With DFT-r2SCAN, we obtain for CuNiMg₂ (Fm3̄m) an unscreened free-electron (Drude) plasma energy of 7.23 eV, a ħω of the lowest plasmon of 13.87 eV, a plasmonic quality factor −ε_1/ε_2 at 633 nm of 0.24, an opaque-surface solar absorptance α_sol of 27 %, a daylight transmission at 10 nm thickness of 21 % and a mean interband ε″ (800–2500 nm) of 19.
Calculations on IrCoCrW (Pmmm) with DFT-r2SCAN yield a magnetization M of 0.2 Bohr magnetons per atom.
Calculations on GeTeSe (P2₁/m) (for T = 600 K) with r²SCAN+rVV10 yield a lattice thermal conductivity along the a axis within a single 100 nm grain of 0.35 W/(m·K), a b-axis lattice thermal conductivity of a single 100 nm grain of 1.2 W/(m·K) and a lattice thermal conductivity κ_L of an individual 100 nm crystallite along the c axis of 0.40 W/(m·K).
Calculations on C₇H₁₉IN₂ (P2₁) with r²SCAN+rVV10 yield a mean atoms-in-molecules (AIM) charge on C of 0.11 e, a mean atoms-in-molecules (AIM) charge on H of 0.12 e, a mean atoms-in-molecules (AIM) charge on N of -1.15 e and a mean atoms-in-molecules (AIM) charge on I of -0.72 e.
Calculations on a neutral missing niobium atom (VNb) in AgNbHf₂ (P4/mmm) (32-site supercell) with DFT-HSE06 yield a N(E) within ~0.4 eV of E_F of 0.827 states/eV per atom.
With DFT-r2SCAN, we obtain for Ga₂RhMg (P2₁/c) an Im ε_inter at ħω = 0.5 eV of 67, an Im ε_inter at ħω = 0.75 eV of 39, an Im ε_inter at ħω = 1 eV of 33, an Im ε_inter at ħω = 1.25 eV of 28, an Im ε_inter at ħω = 1.5 eV of 21 and an Im ε_inter at ħω = 2 eV of 23.
With r²SCAN+rVV10, we obtain for amorphous Si–Zr–O–N (36.7 at.% Si, 4.1 at.% Zr, 14.2 at.% O and 45 at.% N) (remark: a learned potential made the glass) a harmonic specific heat at 500 K of 0.861 J/g·K and a harmonic specific heat at 600 K of 0.922 J/g·K.
Calculations on TiC₆ (P6/mmm) (double counting: fixed, bands: r2scan, kelvin: 600) with r²SCAN+DMFT at 600 K with a fixed double counting, paramagnetic yield a charge gap of the paramagnetic DMFT solution of 0.0 eV and a maximum root-mean-square z component of the instantaneous local moment in DMFT of 1.73 μB.
With r²SCAN+U shifted to the HSE06 gap, we obtain for Cr₂NiO₆ (P1̄) a theoretical energy difference ΔE (absorption onset minus band gap) of 0.09 eV, a photon energy at which the direct absorption coefficient reaches 10 μm⁻¹ of 3.28 eV, an optical absorption coefficient for vertical transitions at a wavelength of 589 nm of 0.00 per μm and an ideal solar cell efficiency for a 0.5 μm thick absorber with direct absorption only of 9.9 %.
Calculations on Ga₂La₄Si₅ (P2/m) with DFT-r2SCAN yield a stiffness coefficient c46 of 2.2 GPa.
Calculations on IrSc₂ (Fd3̄m) with DFT-r2SCAN yield an electronic DOS at the Fermi energy of 1.08 per eV per atom.
Calculations on BiBa₃O (Pm3̄m) with the bands' velocities (r²SCAN, with PBEsol's spin-orbit correction) yield a ħω_p (r2SCAN, incl. any SOC correction) of 3.32 eV.
With r²SCAN+rVV10, we obtain for Y₅LaSb₆ (C2/m) a bulk modulus of 64 GPa.
Calculations on ThBC (P4₁22) with r²SCAN+rVV10 yield a theoretical bandgap of 0.0 eV.
Calculations on PdAgO₂ (I4₁22) with DFT-r2SCAN yield a hull distance of 68 meV atom⁻¹, a cohesive energy E_c of 3.53 eV/atom and a D_calc of 7.58 g cm⁻³.
With DFT-r2SCAN, we obtain for In₉La₂Sr (P4/mmm) (remark: metallic, and in good metals electrons carry most of the heat) a ratio of bulk modulus to shear modulus of 1.74, a longitudinal wave speed c_L of 3.47 km s⁻¹, a shear-wave speed c_s of 1.98 km s⁻¹, an average sound velocity of 2.20 km s⁻¹, a Debye characteristic temperature of 217 K and a minimum lattice thermal conductivity κ_min of 0.46 W/(m·K).
With r²SCAN+U+rVV10, we obtain for FeCs₂Br₄ (P1̄) a mean atoms-in-molecules (AIM) charge on Cs of 0.85 e, a mean atoms-in-molecules (AIM) charge on Fe of 1.17 e and a mean atoms-in-molecules (AIM) charge on Br of -0.72 e.
With DFT-r2SCAN, we obtain for VNb₂Ta₂N₅ (P6̄m2) ((0001)-plane biaxial strain: -1.5%) an out-of-plane strain normal to (0001) of 0.527 %.
Calculations on InGeAsS (P3m1) (for T = 600 K) with r²SCAN+rVV10 yield a median phonon group velocity (heat-carrying modes, κ_max direction) of 1.8 km s⁻¹ and a median phonon lifetime (heat-carrying modes, κ_max direction) of 13 ps.
Calculations on SnPb₃SeSTe₂ (Pm) (periodic 2/2 multilayer) with DFT-PBEsol (remark: doubtful: the gap is so narrow that the bands may be inverted) yield a conduction-band effective mass of 0.15 m₀.
Calculations on Pr₃WO₉B (P6₃) with DFT-r2SCAN yield an energy offset between the first and second valence bands of 0.00 eV.
Calculations on AgCrGe₂ (Amm2) with DFT-r2SCAN yield a D_calc of 6.71 g cm⁻³, a decomposition energy (negative if stable) of 115 meV atom⁻¹, a cohesive energy E_c of 3.42 eV/atom and a DOS at E_F of 0.29 per eV per atom.
With WC, we obtain for Mn2NiPt9 (P-3m1) (+0.8% biaxial strain in the (0001) plane) a N(E) within ~0.4 eV of E_F of 1.100 states/eV per atom, a spin polarisation near the Fermi level of 1.49 % and a largest local spin magnetic moment μ_spin of 3.702 μB.
With WC, we obtain for BaSrAl4O8 (P-31m) (remark: doubtful: it includes the strain energy of another functional's geometry) a ΔH_f of -3.1 eV/atom.
With PBE0, we obtain for gallium-site silicon complexed with gallium-site silicon (SiGa–SiGa) in InGaZnO₄ (IGZO) (P2/m) (modeled as an ordered alloy) a complex binding energy ((Si_{Ga}–Si_{Ga})²⁺ from Si_{Ga}⁺ + Si_{Ga}⁺, positive if bound) of 0.09 eV.
Calculations on CHF₃ (P6₃) (under 8 GPa pressure) with TASK (remark: doubtful) yield a conduction-band effective mass of 4.56 m₀.
Calculations on Y₄CN (Imma) with DFT-r2SCAN yield a D_calc of 4.83 g cm⁻³, a decomposition energy (negative if stable) of 40 meV atom⁻¹, a cohesive energy E_c of 5.64 eV/atom and a DOS at E_F of 0.58 per eV per atom.
With r²SCAN+rVV10, we obtain for YLiRbI₅ (C2/c) a ΔH_f of -1.6 eV/atom.
With mBEEF, we obtain for Ni₄Pt₂PdFe (P4̄m2) a magnetization M of 0.9 Bohr magnetons per atom.
With r²SCAN with HSE06 band edges, we obtain for calcium-site praseodymium (PrCa) in NbAl₃Ca₃Si₂O₁₄ (P321) (at the chemical potential limit most favorable to the defect) (remark: further charges may be stable) a formation energy with the Fermi level at midgap of -1.05 eV.
With r²SCAN + SOC, we obtain for Ag₂Ba₃Te₄ (C2/m) a relaxation-time-normalized electrical conductivity of the undoped crystal along its most conductive axis at 900 K of 0.00098 ×10¹⁸ per Ω m s, an undoped electrical conductivity over relaxation time along the second principal axis at 900 K of 0.00051 ×10¹⁸ per Ω m s and a lowest principal conductivity over scattering time at 900 K without doping of 0.00024 ×10¹⁸ per Ω m s.
Calculations on Au₄LaSi₂ (Cmmm) with DFT-r2SCAN yield a principal EFG component V_zz at the La site of -3.53 ×10²¹ V/m², an electric field gradient asymmetry η at the lanthanum nucleus of 0.54, a La NQCC (absolute value) of 17.6 MHz, a maximum lanthanum nuclear quadrupole resonance (NQR) frequency of 3.65 MHz, a principal EFG component V_zz at the Si site of 1.45 ×10²¹ V/m² and an electric field gradient asymmetry η at the silicon nucleus of 0.12.